First-principles data

When InGa2AlAs3P (No. 8) is calculated with r2SCAN, the average distance between P and its 4 nearest neighbours is 2.439 Å and the average distance between As and its 4 nearest neighbours is 2.495 Å.